First-principles data

silver gallium sulfide Ag9GaS6 [P1] by r2SCAN + spin-orbit coupling (remark: The undoped crystal's own electrons and holes change the coefficient by 10 μV/K or more up to 10¹⁹ per cm³ at 600 K and up to 10²⁰ at 900 K, and the second set's often at heavier doping and lower temperature too. Those values, of which some even have their sign reversed, hang on the gap, and on giving electrons and holes the same relaxation time. r2SCAN usually makes a gap too narrow. HSE06 gives these bands a gap of 0.89 eV) → undoped conductivity-to-relaxation-time ratio in the third most conductive principal direction at room temperature 0.0014 ×10¹⁸ per Ω m s, undoped conductivity-to-relaxation-time ratio in the third most conductive principal direction at 600 K 0.14 ×10¹⁸ per Ω m s, undoped conductivity-to-relaxation-time ratio in the third most conductive principal direction at 900 K 0.78 ×10¹⁸ per Ω m s
Ta-Fe compound Ta4Fe3 [P6/mmm] by r²SCAN → ρ × λ (worst axis) 15.3 ×10⁻¹⁶ Ω m², degree of transport spin polarisation 24 %
Y5PtZn4 [P4/mmm] by r²SCAN → intraband plasma frequency 3.73 eV, root mean square (RMS) electron velocity on the Fermi surface 3.93 ×10⁵ m/s, interconnect figure of merit ρλ 15.1 ×10⁻¹⁶ Ω m², lowest Drude plasma frequency 3.00 eV, maximum plasma frequency 4.04 eV, product of resistivity and electron mean free path along the most favourable axis 13.2 ×10⁻¹⁶ Ω m²
barium titanium oxide BaTi2O5 [Pnma], C_{O} center, 4c (0.33, 0.25, 0.07) by r2SCAN with HSE06 band edges (remark: further charges may be stable) → number of unpaired spins in charge state +4 0.00, number of unpaired spins in charge state +3 1, number of unpaired spins in charge state +2 0.00, number of unpaired spins in charge state -1 1, number of unpaired spins in charge state -2 0.00
mercury zinc sulfide Hg2ZnS3 [Cmc21] by HSEsol → calculated band gap 1.22 eV
Ti-Ni-Bi compound TiNi6Bi [P4/mmm] by SG4 → electronic density of states near the Fermi level (within about 0.2 eV) 0.531 states/eV per atom
CsOH [Pnma], electrons by r2SCAN + spin-orbit coupling → Seebeck coefficient at room temperature and a carrier concentration of 1e+18 cm⁻³ -498 μV K⁻¹, Seebeck coefficient at room temperature and a carrier concentration of 1e+19 cm⁻³ -304 μV K⁻¹, Seebeck coefficient at room temperature and a carrier concentration of 1e+20 cm⁻³ -143 μV K⁻¹, Seebeck coefficient at room temperature and a carrier concentration of 1e+21 cm⁻³ -36 μV K⁻¹
Fe-Ni-Pd compound FeNi6Pd [P-6m2] by r²SCAN → Fe 3d projected DOS at the Fermi level (states/eV per Fe atom) 0.37, Ni 3d projected DOS at the Fermi level (states/eV per Ni atom) 1.32, Pd 4d projected DOS at the Fermi level (states/eV per Pd atom) 0.97